DFT results

With r²SCAN + spin-orbit coupling, we obtain for La₉InGe₃S₂₁ (No. 146) a hole-band spin splitting of 0.00 meV, a k-linear spin-splitting coefficient of the valence band of 0.05 eV Å and a spin splitting Δ_CB of 2 meV.

With r²SCAN+rVV10, we obtain for SbHSF10 (P21/c) an energy above hull (E_hull) of 0.0 meV/atom, a cohesion energy of 3.44 eV atom⁻¹, a ρ of 3.43 g/cc and a ΔE_f with SOC of -2.122 eV atom⁻¹.

With PET-MAD-S 1.6 (machine-learned potential), we obtain for NbMo3 (P42/mmc) an E_f of 0.07 eV atom⁻¹.

With r²SCAN+rVV10, we obtain for a c-BN (100)/Ga₂AsP (001) [zincblende (100)] stack a shortest distance across the interface of 1.75 Å.

Calculations on a (100) slab of GdNiAl₂ (No. 63) (outermost layer GdNiAl₂, subsurface GdNiAl₂) with r²SCAN yield a vertical relaxation of surface aluminum (negative towards the centre of the slab) of -0.02 Å, a vertical relaxation of surface nickel (negative towards the centre of the slab) of -0.10 Å and a vertical relaxation of surface gadolinium (negative towards the centre of the slab) of -0.03 Å.

With r²SCAN+rVV10, we obtain for Ni₅AsSe₂ (No. 139) a Ni 3d projected DOS at the Fermi level (states/eV per Ni atom) of 0.81, an As 4s projected DOS at the Fermi level (states/eV per As atom) of 0.033, an As 4p projected DOS at the Fermi level (states/eV per As atom) of 0.40 and a Se 4p projected DOS at the Fermi level (states/eV per Se atom) of 0.48.

With r²SCAN, we obtain for YPdSn (No. 62) a V_zz at the Y nucleus of -0.98 ×10²¹ V/m², an Y quadrupolar asymmetry parameter η_Q of 0.63, a V_zz at the Pd nucleus of 4.60 ×10²¹ V/m², a Pd quadrupolar asymmetry parameter η_Q of 0.29, a Pd quadrupolar coupling constant C_Q (absolute value) of 73.4 MHz and a highest ν_NQR(Pd) of 21.7 MHz.

With r²SCAN+U, we obtain for BaSrLaWO₆ (No. 16) an energy above hull (E_hull) of 88 meV/atom and a ρ of 6.85 g/cc.

With HSE06, we obtain for Mo₂Sn₂Se₅S₃ (No. 6) (remark: doubtful: it includes the strain energy of another functional's geometry) an E_f of -0.26 eV atom⁻¹.

Calculations on NaBr (100) deposited on Na₂HgO₂ (001) with r²SCAN+rVV10 with HSE06 band edges yield a valence band offset (film relative to the substrate) of -1.59 eV and a conduction band offset (film relative to the substrate) of 0.958 eV.

With r²SCAN+rVV10, we obtain for CsKCaBr₄ (No. 107) a number of electrons in occupied 5p states per Cs atom of 6.0, an occupied Cs 5p band center relative to the valence band maximum of -6.53 eV, a number of electrons in occupied 3p states per K atom of 6.0, an occupied K 3p band center relative to the valence band maximum of -12.35 eV, a number of electrons in occupied 4p states per Br atom of 5.8 and an occupied Br 4p band center relative to the valence band maximum of -0.99 eV.

With r²SCAN+rVV10, we obtain for Ca3Mg2Cu2Sb4 (P-3m1) an average on-site harmonic force constant for calcium of 58 N/m, an average on-site harmonic force constant for magnesium of 84 N/m, an average on-site harmonic force constant for copper of 63 N/m and an average on-site harmonic force constant for antimony of 110 N/m.

Calculations on Ti₃Rh₂Pd₃ (No. 189) with r²SCAN yield an interband contribution to ε_2 at 0.5 eV of 68, an interband contribution to ε_2 at 0.75 eV of 75, an interband contribution to ε_2 at 1 eV of 48, an interband contribution to ε_2 at 1.25 eV of 30, an interband contribution to ε_2 at 1.5 eV of 26 and an interband contribution to ε_2 at 2 eV of 21.

Calculations on TlScCdF₆ (No. 149) (lattice parameters set to CsScCdF₆ values) with HSE06+BSE yield a binding energy E_b of the lowest-energy direct exciton of 1.861 eV, a lowest bright exciton energy of 5.160 eV and an index of refraction at 589 nm (excitons included) of 1.659.

Calculations on ScTi₃Zn₄ (No. 123) with r²SCAN yield a Drude plasma energy ħΩ_p of 2.23 eV, a root mean square (RMS) electron velocity on the Fermi surface of 3.23 ×10⁵ m/s, a product of electrical resistivity ρ and carrier mean free path λ of 34.4 ×10⁻¹⁶ Ω m², an ω_p,min of 2.14 eV, an ω_p,max of 2.41 eV and a product of bulk resistivity and mean free path (ρ_0λ) along the optimal axis of 28.4 ×10⁻¹⁶ Ω m².

With r²SCAN+rVV10 with HSE06 band edges, we obtain for a Bi interstitial (Biᵢ) in Bi₆TeO₁₂ (No. 148) (remark: further charges may be stable) a trap level E_t − E_v (3+/+) of 1.89 eV and a trap depth E_c − E_t (3+/+) of 1.63 eV.

With r²SCAN+rVV10, we obtain for antiperovskite Rb3AuO (Pm-3m) an elastic tensor component C11 of 46.1 GPa, an elastic tensor component C12 of 7.2 GPa and an elastic tensor component C44 of 7.4 GPa.

With SevenNet-0 (machine-learned potential), we obtain for Ba2SrO3 (Immm) a lowest zone-center optical phonon frequency (negative if imaginary) of 70.27 cm⁻¹.

With r²SCAN, we obtain for Pt₁₂Zn₃Ge (No. 123) a V_zz at the Ge nucleus of 0.79 ×10²¹ V/m², a Ge quadrupolar asymmetry parameter η_Q of 0.00, a Ge quadrupolar coupling constant C_Q (absolute value) of 3.73 MHz and a highest ν_NQR(Ge) of 0.622 MHz.

Calculations on Ag₅Se (No. 65) with r²SCAN yield a first-neighbor distance r(Ag–Ag) of 2.88 Å and an Ag–Se nearest-neighbor distance of 2.91 Å.

With GGA-PBEsol, we obtain for a substitutional Ca impurity at the In site (Ca_In) in Ni3Sn-type Ni₃In (1 of 6 replaced) a substitution energy of 1.04 eV.

Calculations on VP2O6 (C2/c) (double counting: following, bands: r2scan, kelvin: 600) with r²SCAN+DMFT at 600 K, paramagnetic yield an E_g (DMFT, paramagnetic) of 4.0 eV, a maximum persistent local magnetic moment along one axis in the paramagnetic state (DMFT) of 3.00 μ_B and a largest DMFT instantaneous on-site magnetic moment (z component) of 3.01 μ_B.

Calculations on La3GaTe6 (Cmc21) with r²SCAN+rVV10 yield a calculated band gap E_g of 1.17 eV.

Calculations on YCoSn (No. 62) (double counting: fixed, bands: pbesol, kelvin: 1200) with PBEsol+DMFT at 1200 K with a fixed double counting, paramagnetic yield a PM-state E_gap (DMFT) of 0.0 eV, a m*/m_band (DMFT) of 1.54, a Sommerfeld constant per formula unit calculated within DMFT of 10.0 mJ/(mol K²), a maximum persistent local magnetic moment along one axis in the paramagnetic state (DMFT) of 0.75 μ_B and a largest DMFT instantaneous on-site magnetic moment (z component) of 1.518 μ_B.